Computed values

* V2FeZnLiO8 (P1): r²SCAN+U magnetic moment per formula unit 0.00 μB
* gamma-CuI (F-43m): r²SCAN+D4 net moment 0.00 μB per formula unit
* Ga7ScN8 (Cm): r2SCAN total spin moment 0.00 μB per formula unit
* U3AcRb4Te8 (R-3m): r²SCAN+rVV10 total magnetic moment per formula unit 9.00 μB
* Ba2YbB2O6 (C2/m): r2SCAN net moment 0.00 μB/formula unit
* monoclinic scandium oxyfluoride: r2SCAN magnetic moment 0.00 μB/formula unit
* Sr5Ge3H (I4/mcm): r2SCAN net moment 0.97 μB per formula unit
* LiSiN (P63mc): r²SCAN+rVV10 magnetic moment 0.00 μB/formula unit
* thallium manganese chloride (Pnma): r2SCAN net magnetic moment 0.00 μB/formula unit
* CdMgS2 (R-3m): r2SCAN total magnetic moment 0.00 μB/formula unit
* GaLaBaO4 (P212121): HSE06 net moment per formula unit 0.00 μB
* KGe3P3 (Pbam): r²SCAN+rVV10 total spin moment per formula unit 0.00 μB
* titanium phosphide (F-43m): r2SCAN magnetic moment 0.00 μB per formula unit
* Nb2O3 (P6322): r2SCAN total magnetic moment 0.00 μB per formula unit
* MoUCrO6 (P-31c): r²SCAN+U total spin moment per formula unit 6.00 μB
* TaAgRb2S4 (I-4): HSEsol total spin moment 0.00 μB per formula unit
* Al8Cr4Sc (I4/mmm): r2SCAN net magnetic moment 0.00 μB/formula unit
* FeCu2Br6 (C2/c): r²SCAN+U+rVV10 magnetic moment 4.00 μB/formula unit
* Nd2BeSb4 (P-4m2): r²SCAN+rVV10 (remark: 4f moments left out) magnetic moment 0.00 μB per formula unit
* ScTa2N3 (R-3m): r2SCAN net moment 0.00 μB per formula unit
* BeCdTe2 (P-4m2): r2SCAN total magnetic moment 0.00 μB per formula unit
* V6Ni7 (R-3m): r2SCAN net magnetic moment 3.67 μB/formula unit
* Ru2Sr2O7 (Fd-3m): r2SCAN total spin moment per formula unit 0.17 μB
* GaZnAgTe3 (Cc): r²SCAN+rVV10 total spin moment 0.00 μB per formula unit
* EuO2 (C2/m): r2SCAN magnetic moment 0.00 μB/formula unit
* SnCoAg2 (P63/mmc): HSE06 (remark: doubtful: the run may have ended in a false, metastable or unconverged electronic or spin state; another spin order may be lower) total magnetic moment 1.88 μB/formula unit
* CdI2-type iron(II) iodide: rVV10 (remark: in its own antiferromagnetic order) magnetic moment 0.00 μB per formula unit
* W2Ce3N6 (I4/mmm): r2SCAN magnetic moment 0.00 μB/formula unit
* PdTi2ZrO (I4/mcm): r2SCAN total magnetic moment 0.00 μB/formula unit
* Be3OC2N4 (P3m1): r2SCAN net moment 0.00 μB/formula unit
* B20 MnSi (P213): r²SCAN+rVV10 magnetic moment 2.0 μB/formula unit
* VSnGaO5 (P-1): r²SCAN+U magnetic moment 0.00 μB/formula unit